Task: estimate the DFT (r2SCAN) result for BaAuSn2 (C2/c, #15).
Answer: interband ε2 (3 eV) 13 and interband ε2 (5 eV) 5.8

Task: estimate the DFT (r2SCAN) result for CmNi (Cmcm, #63).
Answer: volume 20.2 Å³ per atom

Q: What does hybrid DFT (HSE06) give for the (100) surface of LiH2AsO4 (Pna21) (ending in H (out of LiH2) over O, O, As, 2 O, LiH2, LiH (out of LiH2) and O, from the bulk band edges)?
A: The surface electron affinity is 2.49 eV.

Q: What does DFT (r2SCAN) give for BaCaAl4O8 (Imm2)?
A: The static permittivity is 9.8.

Q: What does DFT (PBEsol) give for MoAl3Cu2 (P4/mmm)?
A: The bulk modulus is 145 GPa.

Q: What does r2SCAN+U+rVV10 give for (H3O)Fe2O(AsF6)4F (Pm, #6)?
A: The net moment is 0.00 μB per atom.

Q: What does DD-RSH-CAM give for Te vacancy in Na3NdSc2Te6 (C2/m) (site 8j at 0.25 0.18 0.27) (remark: further charges may be stable; 4f levels left out)?
A: The transition level above valence band (+2/+1) is 1.70 eV, the transition level below conduction band (+2/+1) is 0.12 eV, the transition level above valence band (+1/0) is 1.79 eV and the transition level below conduction band (+1/0) is 0.03 eV.

Task: estimate the DFT (r2SCAN) result for Y2Pt3InGa4 (P-4m2, #115).
Answer: absorption of a small sphere in water (400 to 700 nm) 21 μm²/μm³ and absorption of a small sphere in water (700 to 1350 nm) 6.1 μm²/μm³

Task: estimate the r2SCAN+U result for Rb2LiPuBr6 (P21/c).
Answer: quadrupole coupling size (Li) 0.018 MHz and highest NQR line (Li) 0.009 MHz

Q: What does r2SCAN+rVV10 give for C8H10N2O7S (P-1, #2)?
A: The electrons per atom (filled shells, N 2p) is 4.2, the band centre from the valence band top (filled shells, N 2p) is -5.72 eV, the electrons per atom (filled shells, S 3p) is 1.5 and the band centre from the valence band top (filled shells, S 3p) is -7.18 eV.

Q: What does r2SCAN+rVV10 give for Cd (0001) [P6_3/mmc] on an Y2O3 (110) [Ia-3] substrate (remark: this method failed a lab check: work of separation)?
A: The work of separation is 0.747 J/m².

Task: estimate the r2SCAN+rVV10 result for C30H18F4 (P-1, #2).
Answer: electron mass (at 19° from c) 1.6 m_e, electron mass (at 4° from a) 3.7 m_e and electron mass (at 18° from the normal to the ac plane) 22 m_e

Q: What does r2SCAN+U give for Mn3VSb2(PO4)6 (R3, #146)?
A: The sizes of spin moments (with spin-orbit coupling, V) is 0.83 μB and the net spin moment (with spin-orbit coupling) is 2.00 μB per formula unit.

Q: What does PET-MAD-S 1.6 (machine-learned potential) give for BaCuGe2 (Cmcm, #63)?
A: The volume is 22.5 Å³ per atom.

Q: What does DFT (r2SCAN) give for TcAl (P4/mmm, #123)?
A: The energy of formation is -0.28 eV per atom.

Q: What does r2SCAN+rVV10 give for Ga2Se3 (I4_1md, #109) (temperature: 300 K)?
A: The lattice thermal conductivity (a) is 2.9 W/(m K), the lattice thermal conductivity (b) is 2.9 W/(m K) and the lattice thermal conductivity (c) is 2.3 W/(m K).
Experiment gives Ga2Se3 (sphalerite, F-43m) a thermal conductivity of 0.51 W/(m K) (300 K, lattice part). Experiment gives Ga2Se3 (α, F-43m) a thermal conductivity of 0.51 W/(m K) (300 K).

Q: What does r2SCAN with HSE06 band edges give for Al-site C in C54 RuAl2 (remark: further charges may be stable)?
A: The zero phonon line (hole capture at charge -2) is 0.37 eV, the relaxation energy (hole capture at charge -2) is 0.12 eV, the emission peak if radiative (hole capture at charge -2) is 0.25 eV and the emission width at 300 K (hole capture at charge -2) is 0.19 eV.

Q: What does r2SCAN+rVV10 give for BaGaBi3 (Pmn2_1, #31)?
A: The field gradient Vzz (Ba) is 4.79 ×10²¹ V/m², the field gradient's asymmetry (Ba) is 0.05, the quadrupole coupling size (Ba) is 27.3 MHz, the highest NQR line (Ba) is 13.7 MHz, the field gradient Vzz (Ga) is -2.72 ×10²¹ V/m² and the field gradient's asymmetry (Ga) is 0.68.

Task: estimate the r2SCAN+U result for Ba3MgW2O9 (C2, #5) (remark: without LO-TO splitting).
Answer: top optical phonon 789 cm⁻¹

Q: What does Slack's formula on r2SCAN's elastic constants give for TiGeO4 (I-4m2, #119)?
A: The lattice thermal conductivity at 300 K by Slack's formula is 11.5 W/(m K).

Task: estimate the r2SCAN+rVV10 with HSE06 band edges result for GaN (11-20) [P6_3mc] covered by ZnAl2O4 (111) [Fd-3m].
Answer: valence offset (film less substrate) -0.704 eV and conduction offset (film less substrate) 2.14 eV

Q: What does DFT (r2SCAN) give for Zn5In (P4/mmm, #123)?
A: The unscreened plasma energy of free electrons is 10.48 eV, the least unscreened plasma energy over polarisations is 9.77 eV, the lowest plasmon is 11.87 eV, the plasmonic quality −ε1/ε2 at 633 nm is 1.4, the sunlight absorbed by an opaque piece is 10 % and the daylight through a 10 nm film is 13 %.

Task: estimate the GAM result for PdNiSi (P4_2/mmc, #131).
Answer: lowest optical phonon at the zone centre (negative if imaginary) 145.5 cm⁻¹

Q: What does r2SCAN+rVV10 give for Ba2GaBiO (P2_1/m, #11) (temperature: 300 K)?
A: The lattice thermal conductivity is 2.1 W/(m K), the isotopically pure lattice thermal conductivity is 2.1 W/(m K), the lattice thermal conductivity in 100 nm grains is 1.5 W/(m K), the lattice thermal diffusivity is 1.7 mm²/s, the isochoric heat capacity is 1.27 MJ/(m³ K) and the heat capacity weighted anharmonic linewidth percent of frequency is 1.8.

Task: estimate the DFT (r2SCAN) result for Ba4Nb2WO12 (R3m, #160).
Answer: elastic constant (C11) 232 GPa, elastic constant (C12) 77.8 GPa, elastic constant (C13) 66.3 GPa, elastic constant (C33) 182 GPa, elastic constant (C44) 50.3 GPa and elastic constant (C14) 15.1 GPa

Task: estimate the r2SCAN+U result for Cs2U3(HPO3)4(PO4)2 (C2/m).
Answer: other spins edge below the valence band top 1.78 eV and other spins edge above the conduction band bottom 0.75 eV

Q: What does r2SCAN+rVV10 give for La6CTe5 (C2/m, #12)?
A: The unscreened plasma energy of free electrons is 2.96 eV, the least unscreened plasma energy over polarisations is 2.89 eV, the lowest plasmon is 10.75 eV, the sunlight absorbed by an opaque piece is 65 %, the daylight through a 10 nm film is 68 % and the width of hyperbolic range is 0.00 eV.

Q: What does DFT (r2SCAN) give for O-site F next to Hf-site Sc in ferroelectric orthorhombic HfO2?
A: The binding energy (positive if they attract) (F_O(+1) + Sc_Hf(0) → F_O–Sc_Hf(+1)) is 0.29 eV, the binding energy (positive if they attract) (F_O(+1) + Sc_Hf(-1) → F_O–Sc_Hf(0)) is 0.49 eV and the binding energy (positive if they attract) (F_O(-1) + Sc_Hf(-1) → F_O–Sc_Hf(-2)) is 0.24 eV.

Task: estimate the r2SCAN+rVV10 result for Ag2F (01-11) [P-3m1] on a Fe (110) [Im-3m] substrate.
Answer: work of separation 2.51 J/m², shortest distance across 2.17 Å and contact potential -0.25 eV

Q: What does r2SCAN+rVV10 give for KRhH2F8 (P-1)?
A: The theoretical band gap is 0.40 eV.

Task: estimate the DFT (r2SCAN) result for NaCd4P3 (R-3m, #166).
Answer: electron Frohlich coupling 0.452, electron polaron binding 9.3 meV, electron polaron mass 0.071 m_e, hole Frohlich coupling 1.08, hole polaron binding 22 meV and hole polaron mass 0.60 m_e

Task: estimate the r2SCAN+rVV10 result for glassy Si27As20Te53 (at.%) (remark: a learned potential made the glass).
Answer: density 4.527 g/cm³, Young's modulus 19.1 GPa, mean coordination 2.74, mean bond length 2.532 Å and formation energy 0.0430 eV/atom